DFT results

Within HSE06, NaLi3Th2Se6 (C2/m) is found to have a computed energy band gap of 2.18 eV.

LaAuO₂ (R-3m) was studied in r²SCAN, where its computed energy band gap equals 2.86 eV.

Within r²SCAN, LiNpF₅ (C2/c) is found to have a computed energy band gap of 1.97 eV.

Within r²SCAN, BaPuO₃ (Pm-3m) is found to have a computed energy band gap of 1.12 eV.

Within HSE06, TlGeVI₆ (P312) is found to have a computed energy band gap of 0.49 eV.

ordered Cs₀.₅Rb₀.₅YSe₂ (P-6m2) was studied in r²SCANh, where its computed energy band gap equals 2.90 eV.

Within evGW0, Ca3SnSe4 (P4/mmm) is found to have a computed energy band gap of 0.95 eV.

Within B3LYP, SiB₆ (Pm-3m) is found to have a computed energy band gap of 0.91 eV. In experiments on SiB6 (Pnnm), the band gap is 0.5 eV (approximate).